Formula, Symmetry, Theory, Result
Y₂NiGe, P2₁/m, DFT-r2SCAN, elastic constant (C44) 54.7 GPa; elastic constant (C55) 38.2 GPa; elastic constant (C66) 63.3 GPa; elastic constant (C15) 2.2 GPa; elastic constant (C25) -4.6 GPa; elastic constant (C35) -6.9 GPa
Sr₂Rh₂Cu₃, C2/m, DFT-r2SCAN, elastic constant (C46) 4.2 GPa
LaNi₄Bi₁₂, Im3̄, r²SCAN+rVV10, elastic constant (C11) 116 GPa; elastic constant (C12) 49.6 GPa; elastic constant (C44) 15.9 GPa
TiCoRhZn, F4̄3m, DFT-r2SCAN, elastic constant (C11) 250 GPa; elastic constant (C12) 148 GPa; elastic constant (C44) 106 GPa
HfMn2Ge2, I4/mmm, DFT-r2SCAN, elastic constant (C11) 191 GPa; elastic constant (C12) 123 GPa; elastic constant (C13) 76.4 GPa; elastic constant (C33) 210 GPa; elastic constant (C44) 77.7 GPa; elastic constant (C66) 112 GPa
Ba8IrAu2Zn, P2/m, DFT-r2SCAN, elastic constant (C11) 23.7 GPa; elastic constant (C12) 12.0 GPa; elastic constant (C13) 16.3 GPa; elastic constant (C22) 29.3 GPa; elastic constant (C23) 14.7 GPa; elastic constant (C33) 23.1 GPa
Ta₃Te₄Se₂, C2/m, r²SCAN+rVV10, elastic constant (C44) 35.6 GPa; elastic constant (C55) 24.6 GPa; elastic constant (C66) 28.6 GPa; elastic constant (C15) 5.7 GPa; elastic constant (C25) 6.1 GPa; elastic constant (C35) 29.4 GPa
Ba₃Zn₂Ga₄, C2/m, DFT-r2SCAN, elastic constant (C44) 26.6 GPa; elastic constant (C55) 14.4 GPa; elastic constant (C66) 20.9 GPa; elastic constant (C15) -4.2 GPa; elastic constant (C25) -1.7 GPa; elastic constant (C35) 4.7 GPa